r2SCAN+rVV10 predicts that TlPuBr<sub>6</sub> [#148] has a cell volume V (hexagonal axes, 24 atoms) of 788.2 Å³.
r2SCAN+D4 gives SrCd<sub>2</sub>Sb<sub>2</sub> [#164] a conventional cell volume of 151.8 Å³, a number of atoms in the cell of 5 and a volume per atom of 30.36 Å³.
PBEsol predicts that Ta<sub>2</sub>Si (ditantalum silicide) [#140] has a volume of the conventional unit cell of 190.0 Å³ and a number of formula units Z of 4.
rVV10 gives AlCo2Ni [P4/mmm] a unit cell volume of 46.21 Å³ and a number of formula units Z of 1.